r²SCAN gives a (001)-oriented surface of CaNbO3 (Pnma, #62) a work function φ of 2.81 eV.
r²SCAN+rVV10 predicts that a (40-1)-oriented surface of 1T'-TaTe2 (C2/m, #12) (terminated by Te over Te, TaTe and Ta) has a work function φ of 5.04 eV.
r²SCAN gives a (102)-oriented surface of famatinite Cu3SbS4 (I-42m, #121) a work function φ of 5.38 eV.
r²SCAN predicts that a (0001)-oriented surface of EuAl2Ge2 (P-3m1, #164) (terminated by half a plane of Eu over Ge) has a work function φ of 2.09 eV.
r²SCAN predicts that the (101) surface of Sr4Hg3Sb (I4/mmm) has a work function φ of 2.69 eV.
r²SCAN predicts that the (100) surface of Sc3C4 (P4/mnc) (ending in Sc (out of Sc3C3) over C (out of ScC3), 2 Sc, ScC2 (out of ScC3), 2 C, Sc2C3 (out of Sc3C3), Sc3C4 and Sc3C3) has a work function φ of 3.26 eV.
r²SCAN predicts that a (100)-oriented surface of TaRh2 (Cmmm, #65) (film 5.8 angstroms in thickness) has a work function φ of 4.65 eV.
r²SCAN gives the (0001) surface of MgZr2C (P63/mmc) (ending in Zr over C) a work function φ of 3.68 eV.
r²SCAN predicts that the (100) surface of Ta3Pd (Cmmm) (3.4 Å film) has a work function φ of 4.32 eV.
r²SCAN+D3(BJ) predicts that a 2D sheet of TaWS4 (Pmmn, #59) (2-layer-thick film) has a work function φ of 6.03 eV.
r²SCAN predicts that a (110)-oriented surface of B2 ScPd has a work function φ of 3.61 eV.
r²SCAN gives a (11-21)-oriented surface of MnNiP (P-62m, #189) (terminated by NiP over Mn) a work function φ of 4.57 eV.
r²SCAN predicts that a (001)-oriented surface of TaNbPb (P4/nmm, #129) has a work function φ of 4.24 eV.
r²SCAN predicts that a (010)-oriented surface of Cu2Te3 (Pmma, #51) has a work function φ of 4.94 eV.
r²SCAN predicts that a (113)-oriented surface of NiCu2Au5 (P4/mmm, #123) (without spin polarization) has a work function φ of 5.01 eV.
r²SCAN predicts that a (0001)-oriented surface of Ti3Fe2Ga3 (P-62m, #189) (terminated by Fe2Ga3 over 3 Ti) has a work function φ of 3.97 eV.